compound, symmetry, system, method, remark, result
Aurivillius-phase barium bismuth tantalate, I4/mmm, -, r²SCAN, has imaginary modes, most imaginary phonon frequency -82 cm-1; maximum phonon frequency 937 cm-1; highest zone-centre LO frequency 791 cm-1
monoclinic Ca2MgN2, P21/c, at 600 kelvin, r²SCAN, -, lattice thermal conductivity 3.6 W/m·K; kL (no isotope scattering) 3.6 W/m·K; κ_lat (grain size 100 nm) 2.9 W/m·K; lattice thermal diffusivity 1.4 mm²/s; CV/V 2.51 MJ/(m³ K); heat-capacity-weighted anharmonic linewidth (% of frequency) 5.6
trigonal Rb2NaRhCl6 (10-10), P-3m1, 12.0-Å-thick slab, GGA-PBEsol, -, surface energy σ 0.10 J/m²
CuAlSe1.25Te0.75, I-42d, chemically disordered alloy, HSE, -, "band gap from the valence band maximum to the conduction band edge near k = (0.06, 0, 1) 2.50 eV"
tetragonal Sc5FeCu4, P4/mmm, -, r²SCAN, -, scandium 3d occupation number per atom 2.0; centre of gravity of the occupied Sc 3d states with respect to the Fermi energy -1.80 eV; iron 3d occupation number per atom 6.8; centre of gravity of the occupied Fe 3d states with respect to the Fermi energy -2.08 eV; copper 3d occupation number per atom 9.7; centre of gravity of the occupied Cu 3d states with respect to the Fermi energy -3.35 eV
trigonal Na2RaCoV2O8, P-3, -, r2SCAN+U, -, electric field gradient Vzz at Na 0.59 ×10²¹ V/m²; EFG asymmetry (Na) 0.11; Na quadrupolar coupling constant CQ (absolute value) 1.47 MHz; highest Na NQR frequency 0.739 MHz; electric field gradient Vzz at Ra -32.2 ×10²¹ V/m²; EFG asymmetry (Ra) 0.00
YSc3, P63/mmc, -, r²SCAN, -, L* (CIELAB colour) 78; CIELAB red-green coordinate a* 1; b* (CIELAB color) -4; metric chroma C*ab 4
BS, R-3m, interstitial H, "r2SCAN+rVV10, against HSE06's band edges", relaxed again to a c axis 15% shorter than its try's, "donor transition level below the conduction band minimum 1.40 eV; acceptor ionisation energy (EA − EV) 1.64 eV; energy separation between the deepest defect level and the nearest band edge 1.40 eV; E_f(H_i⁺, EF = E_VBM) 1.44 eV"